triclinic SrCuAgGeS3Se (space group No. 1); PET-OMAD-S (machine-learned potential); unit cell volume (8 atoms): 169.3 Å³
trigonal Rb4Ag3O2 (space group No. 150); r²SCAN+rVV10; unit cell volume (9 atoms): 243.5 Å³; volume per atom: 27.06 Å³
tetragonal AgCuIn (space group No. 107); PBE; unit cell volume (6 atoms): 105.6 Å³
orthorhombic ordered Zr0.75Hf0.25O2 (space group No. 38); SevenNet-0 (machine-learned potential); unit cell volume: 279.0 Å³; number of atoms in the cell: 24
tetragonal BaCdPF (space group No. 129); r2SCAN; unit-cell volume: 180.1 Å³; number of formula units Z: 2; volume per atom: 22.51 Å³
orthorhombic AlB5As6 (space group No. 38); GFN1-xTB (tight binding); unit cell volume (24 atoms): 418.3 Å³
Ba2ZnAl7 (space group P-4m2); LDA; volume of the conventional unit cell (Z = 1): 220.9 Å³; volume per atom: 22.09 Å³
trigonal Zr3NbGa2N2 (space group No. 156); SevenNet-0 (machine-learned potential); unit cell volume (Z = 1): 127.9 Å³
rock-salt HfN (space group No. 225); r2SCAN; unit cell volume (Z = 4): 91.83 Å³; volume per atom: 11.48 Å³
cubic MnNi2Li (space group No. 225); r2SCAN; volume of the conventional unit cell (Z = 4): 183.7 Å³
tetragonal Ra2GaPN4 (space group No. 82); r2SCAN; cell volume (Z = 2): 251.0 Å³; volume per atom: 15.69 Å³
tetragonal Ba2PdO2F2 (space group No. 139); PBE; unit cell volume: 248.8 Å³; number of formula units Z: 2; volume per atom: 17.77 Å³
hexagonal VS (space group No. 194); r²SCAN+rVV10; unit-cell volume: 61.84 Å³; number of formula units Z: 2
monoclinic Nb2IrS6 (space group No. 12); r²SCAN+rVV10; volume of the unit cell (Z = 2): 344.9 Å³
tetragonal ordered Cs0.5K0.5HCl2 (space group No. 97); PET-MAD-S 1.6 (machine-learned potential); unit cell volume (16 atoms): 436.7 Å³
tetragonal ordered SrZr0.25Ti0.75O3 (space group No. 107); HSE06; volume of the conventional unit cell: 498.4 Å³; number of atoms in the cell: 40